We ran r2SCAN with HSE06 band edges on interstitial O in Ra2In2O5 (space group Ima2) (remark: further charges may be stable) and found that its zero-phonon line for electron capture in charge state -1 is 0.84 eV, its lattice relaxation energy for electron capture by the -1 charge state is 0.93 eV, its average phonon energy ⟨ħω⟩ for electron trapping at a defect of charge -1 is 38 meV, its Huang–Rhys factor S (lower bound, electron capture, q = -1) is 24.3 and its configuration-coordinate crossing-point barrier for electron capture by the -1 charge state is 0.00 eV.
We ran r2SCAN+rVV10 with HSE06 band edges on the Cr(Sn) defect in Ag₂BeSnSe₄ (space group I4̄, no. 82) and found that its ZPL (h⁺ capture at q = -1) is 1.05 eV, its Franck–Condon relaxation energy on hole trapping by the -1 charge state is 0.22 eV, its average vibrational quantum for hole capture by a center of charge -1 is 22 meV, its lower limit of the Huang-Rhys parameter for hole capture at q = -1 is 9.8, its classical activation energy for non-radiative capture of a hole by the defect with charge -1 is 0.80 eV and its peak photon energy emitted if hole capture by the -1 charge state is radiative is 0.83 eV.
We ran r2SCAN with HSE06 band edges on the Taᵢ defect in monoclinic zirconium(IV) oxide (remark: further charges may be stable) and found that its zero-phonon line for electron capture in charge state +5 is 2.96 eV, its lattice relaxation energy for electron capture by the +5 charge state is 0.94 eV, its average phonon energy ⟨ħω⟩ for electron trapping at a defect of charge +5 is 71 meV, its Huang–Rhys factor S (lower bound, electron capture, q = +5) is 13.2 and its E_em (radiative e⁻ capture, initial charge +5) is 2.02 eV.
We ran r2SCAN+rVV10 with HSE06 band edges on the Nb(Ti) defect in TiSnO₃ (space group P2₁/m, no. 11) and found that its ZPL (h⁺ capture at q = 0) is 2.20 eV, its Franck–Condon relaxation energy on hole trapping by the 0 charge state is 0.82 eV, its average vibrational quantum for hole capture by a center of charge 0 is 70 meV, its lower limit of the Huang-Rhys parameter for hole capture at q = 0 is 11.8, its classical activation energy for non-radiative capture of a hole by the defect with charge 0 is 0.58 eV and its peak photon energy emitted if hole capture by the 0 charge state is radiative is 1.38 eV.